Mg2PBr [R3m] / PBE / unit cell volume (hexagonal axes, 12 atoms): 340.2 Å³
TiZr2N3 [I4/mmm] / PET-OMAD-S (machine-learned potential) / unit cell volume (Z = 2): 132.7 Å³
Mn5Fe [Amm2] / SevenNet-0 (machine-learned potential) / unit cell volume: 129.3 Å³ / number of formula units Z: 2 / volume per atom: 10.78 Å³
Co2Sn [Cmcm] / r²SCAN / cell volume V: 166.2 Å³ / number of atoms in the cell: 12 / volume per atom: 13.85 Å³
Cd4Hg2S3TeSe2 [Cm] / Stillinger-Weber (force field) / unit cell volume (24 atoms): 653.8 Å³
Au2InSn [R3m] / r2SCAN+D3(BJ)-ATM / unit cell volume (hexagonal axes, 12 atoms): 273.4 Å³
In8P4As3Sb [P3m1] / GFN1-xTB (tight binding) / unit cell volume (16 atoms): 447.1 Å³
Cs2CuAuCl6 [I4/mmm] / r²SCAN / unit cell volume: 563.9 Å³ / number of formula units Z: 2
Ba8Au2Ga [Cm] / r²SCAN / unit cell volume (22 atoms): 1064 Å³
In4AlSb5 [R3m] / r2SCAN+rVV10+SOC / conventional cell volume (hexagonal axes): 1005 Å³ / number of formula units Z: 3 / volume per atom: 33.49 Å³
NaAlSn3 [Pnma] / HSE06+D3 / conventional cell volume (Z = 4): 541.8 Å³ / volume per atom: 27.09 Å³
TaW [P2_1/m] / MACE-MPA-0 (machine-learned potential) / volume of the conventional unit cell (Z = 2): 68.23 Å³ / volume per atom: 17.06 Å³
Mg11Al6Ti6O32 [R32] / HSE06 / cell volume (hexagonal axes): 1706 Å³ / number of atoms in the cell: 165 / volume per atom: 10.34 Å³
MgPb3O4 [P-43m] / PBEsol / volume of the unit cell (Z = 1): 150.0 Å³ / volume per atom: 18.76 Å³
NbZr2TiN4 [Pmm2] / PBEsol / unit-cell volume: 86.99 Å³ / number of formula units Z: 1 / volume per atom: 10.87 Å³
Ti4Ge2N7 [R-3m] / r²SCAN / cell volume (hexagonal axes, Z = 3): 411.5 Å³
BaHoAgS3 [C2/m] / HSE06+D3 / unit-cell volume (24 atoms): 560.2 Å³
InBi [P4/nmm] / PBE / unit-cell volume (Z = 2): 127.7 Å³
Zr6C2O [P4_2/mnm] / r²SCAN / unit cell volume: 301.2 Å³ / number of formula units Z: 2
Rh2Ni3 [I4/mmm] / PBEsol / unit cell volume: 117.1 Å³ / number of formula units Z: 2
SnPbGe2 [Pmc2_1] / r²SCAN / volume of the conventional unit cell (8 atoms): 242.0 Å³
ScCuAl4 [I4/mmm] / r²SCAN / conventional cell volume (Z = 8): 753.1 Å³
AlGe3MoN5 [P-1] / r²SCAN / conventional cell volume: 988.0 Å³ / number of atoms in the cell: 80
TiAlAs2 [Pmn2_1] / r2SCAN+rVV10 / unit cell volume: 1606 Å³ / number of atoms in the cell: 80